ilmenite-type zinc tin trioxide
functional: r²SCAN
cV(298 K): 0.417 J/g·K

grattarolaite (Fe3O3(PO4))
functional: r²SCAN+U
cV(298 K): 0.618 J/g·K

AZTS in I-4
functional: r²SCAN
cV(298 K): 0.349 J/g·K

LaMnSbO in P4/nmm
functional: r²SCAN
cV(298 K): 0.277 J/g·K

BaMgMnS3 in Cmcm
functional: r²SCAN
cV(298 K): 0.443 J/g·K

cubic dimagnesium germanide
functional: r²SCAN
cV(298 K): 0.569 J/g·K

Mg3MoN4 in C2/m
functional: r²SCAN
cV(298 K): 0.631 J/g·K

magnesium wolframate in P2/c
functional: r²SCAN
cV(298 K): 0.395 J/g·K

laurionite-type strontium hydroxide iodide
functional: r²SCAN
cV(298 K): 0.344 J/g·K